First-principles data

DFT (r2SCAN) gives CuYAsO (P4/nmm, no. 129) an energy above hull of 23 meV/atom, a cohesive energy of 5.33 eV/atom, a states at Fermi level of 0.45 per eV per atom, an unenhanced Sommerfeld coefficient of 4.20 mJ/(mol K²) and a density of 6.21 g/cm³.

DFT (r2SCAN) gives Cr4GeC2As (P-6m2, no. 187) an energy above hull of 43 meV/atom, a cohesive energy of 4.57 eV/atom, a states at Fermi level of 0.54 per eV per atom, an unenhanced Sommerfeld coefficient of 10.24 mJ/(mol K²) and a density of 6.60 g/cm³.

a learned potential, harmonic, at constant volume, without any electrons' part, on a structure that the potential relaxed and DFT didn't gives Gd2TiO5 (Pnma) a harmonic heat capacity at 298 K by a learned potential of 155.2 J/(mol K).

DFT (r2SCAN) predicts that PdCaF6 (R-3, no. 148) has an isochoric heat capacity (50 K) of 37.6 J/(mol K), an isochoric heat capacity (100 K) of 82.4 J/(mol K), an isochoric heat capacity (200 K) of 137.6 J/(mol K), an isochoric heat capacity (298 K) of 164.0 J/(mol K), an isochoric heat capacity (600 K) of 188.8 J/(mol K) and an isochoric heat capacity (1000 K) of 195.2 J/(mol K).

DFT (r2SCAN) predicts that V6GeSb (Pm-3, no. 200) has an energy above hull of 16 meV/atom, a cohesive energy of 4.62 eV/atom, a states at Fermi level of 1.00 per eV per atom, an unenhanced Sommerfeld coefficient of 18.96 mJ/(mol K²), a density of 7.39 g/cm³ and a formation energy with spin-orbit coupling of -0.314 eV/atom.

PBEsol+DMFT gives Fe2MnTi3 (P4/mmm, no. 123) an electronic heat capacity coefficient γ of 19.968 mJ/(mol K²).

r²SCAN+rVV10 gives melt-quenched amorphous 40.8Al2O3–33.3ZrO2–14.2K2O–11.7B2O3 (mol%) (remark: a learned potential made the glass) a vibrational entropy at 300 K of 2.08 k_B per atom and a zero-point energy of 85.3 meV/atom.

r²SCAN+U predicts that CoMn4O8 (C2/m) has an isochoric heat capacity (50 K) of 21 J/(mol K), an isochoric heat capacity (100 K) of 68 J/(mol K), an isochoric heat capacity (200 K) of 172 J/(mol K), an isochoric heat capacity (298 K) of 234 J/(mol K), an isochoric heat capacity (600 K) of 296 J/(mol K) and an isochoric heat capacity (1000 K) of 315 J/(mol K).

DFT (r2SCAN) gives NiHf2 (C2/m, no. 12) an energy above hull of 28 meV/atom, a cohesive energy of 6.10 eV/atom, a states at Fermi level of 0.86 per eV per atom, an unenhanced Sommerfeld coefficient of 6.09 mJ/(mol K²), a density of 12.68 g/cm³ and a formation energy with spin-orbit coupling of -0.311 eV/atom.

r²SCAN+rVV10 gives AuBiSb (C2) an energy above hull of 53 meV/atom, a cohesive energy of 3.03 eV/atom, a states at Fermi level of 0.32 per eV per atom, an unenhanced Sommerfeld coefficient of 2.25 mJ/(mol K²), a density of 10.33 g/cm³ and a formation energy with spin-orbit coupling of 0.052 eV/atom.

PBEsol+DMFT gives B1-molybdenum mononitride (MoN) (Fm-3m, no. 225) an electronic heat capacity coefficient γ of 4.934 mJ/(mol K²).

PBEsol+DMFT gives NbHf3CN3 (Amm2, no. 38) (-1% biaxial strain in the (001) plane) an electronic heat capacity coefficient γ of 5.976 mJ/(mol K²).

r²SCAN+rVV10 gives Pu3PbRb3S8 (R-3m, no. 166) an energy above hull of 19 meV/atom, a cohesive energy of 4.41 eV/atom, a states at Fermi level of 0.56 per eV per atom, an unenhanced Sommerfeld coefficient of 20.0 mJ/(mol K²), a density of 5.46 g/cm³ and a formation energy with spin-orbit coupling of -1.645 eV/atom.

PBEsol+DMFT gives Al12Co (001) (Im-3, no. 204) (3.7 Å film) an electronic heat capacity coefficient γ of 11.08 mJ/(mol K²).

DFT (r2SCAN) gives GaVHfN (P-3m1, no. 164) an energy above hull of 114 meV/atom, a cohesive energy of 5.66 eV/atom, a states at Fermi level of 0.33 per eV per atom, an unenhanced Sommerfeld coefficient of 3.08 mJ/(mol K²), a density of 9.46 g/cm³ and a formation energy with spin-orbit coupling of -0.996 eV/atom.

r²SCAN+rVV10 predicts that melt-quenched amorphous 51.7SnO2–33.3SiO2–14.9Ga2O3 (mol%) (remark: a learned potential made the glass) has a vibrational entropy at 300 K of 2.19 k_B per atom and a zero-point energy of 79.8 meV/atom.